DFT results

Compound & Space group & Method & Result \\
\hline
Zr₂SiGeO₈ & #119 & DFT-LDA & volume of the conventional unit cell 266.7 Å³; number of atoms in the cell 24 \\
Pb(XeF₂)₃(PF₆)₂ & #12 & r²SCAN+rVV10 & volume of the conventional unit cell 1519 Å³; number of formula units Z 4; volume per atom 15.82 Å³ \\